When ScAu$_8$Al$_2$ (C2/m, no. 12) is calculated with r2SCAN meta-GGA, the volume-normalised absorption cross-section of a small spherical particle in water over 400–700 nm is 15 μm²/μm³ and the volume-normalised absorption cross-section of a small spherical particle in water over 700–1350 nm is 3.6 μm²/μm³. When Sc$_2$Pd$_7$Au$_3$ (Fmmm, no. 69) is calculated with r2SCAN meta-GGA, the volume-normalised absorption cross-section of a small spherical particle in water over 400–700 nm is 13 μm²/μm³ and the volume-normalised absorption cross-section of a small spherical particle in water over 700–1350 nm is 4.7 μm²/μm³. We ran r2SCAN meta-GGA on ScPd$_2$Ge$_3$ (I4/mmm, no. 139) and found that its volume-normalised absorption cross-section of a small spherical particle in water over 400–700 nm is 15 μm²/μm³ and its volume-normalised absorption cross-section of a small spherical particle in water over 700–1350 nm is 4.2 μm²/μm³. We ran r2SCAN meta-GGA on MgAuGa (F$\bar{4}$3m, no. 216) and found that its volume-normalised absorption cross-section of a small spherical particle in water over 400–700 nm is 37 μm²/μm³ and its volume-normalised absorption cross-section of a small spherical particle in water over 700–1350 nm is 2.1 μm²/μm³. When Ta$_2$RuSi$_2$ (P4/mbm, no. 127) is calculated with r2SCAN meta-GGA, the volume-normalised absorption cross-section of a small spherical particle in water over 400–700 nm is 7.6 μm²/μm³ and the volume-normalised absorption cross-section of a small spherical particle in water over 700–1350 nm is 3.3 μm²/μm³.